Simulation summary

According to r²SCAN, IrAuZn$_2$ intermetallic (space group No. 65) has a ΔE$_{hull}$ of 3 meV atom⁻¹, an atomisation energy per atom of 3.62 eV atom⁻¹, a total density of states (TDOS) at E$_F$ of 0.21 per eV per atom, an unrenormalized Sommerfeld coefficient γ$_0$ of 2.00 mJ/(mol K²), a theoretical density of 14.94 g cm⁻³ and a formation energy with SOC of -0.239 eV atom⁻¹.

At the r²SCAN level, Mg6AuGa (space group I4/mmm) shows a ΔE$_{hull}$ of 98 meV atom⁻¹, an atomisation energy per atom of 2.25 eV atom⁻¹, a total density of states (TDOS) at E$_F$ of 0.34 per eV per atom, an unrenormalized Sommerfeld coefficient γ$_0$ of 6.40 mJ/(mol K²), a theoretical density of 4.29 g cm⁻³ and a formation energy with SOC of -0.185 eV atom⁻¹.

According to r²SCAN, the nickel indium antimonide Ni$_8$In$_2$Sb (space group No. 12) has a ΔE$_{hull}$ of 103 meV atom⁻¹, an atomisation energy per atom of 4.08 eV atom⁻¹, a total density of states (TDOS) at E$_F$ of 0.82 per eV per atom, an unrenormalized Sommerfeld coefficient γ$_0$ of 21.2 mJ/(mol K²), a theoretical density of 9.62 g cm⁻³ and a formation energy with SOC of -0.031 eV atom⁻¹.

At the r²SCAN level, the vanadium tungsten phosphide VWP$_2$ (space group No. 164) shows a ΔE$_{hull}$ of 41 meV atom⁻¹, an atomisation energy per atom of 5.52 eV atom⁻¹, a total density of states (TDOS) at E$_F$ of 0.47 per eV per atom, an unrenormalized Sommerfeld coefficient γ$_0$ of 4.40 mJ/(mol K²), a theoretical density of 8.92 g cm⁻³ and a formation energy with SOC of -0.650 eV atom⁻¹.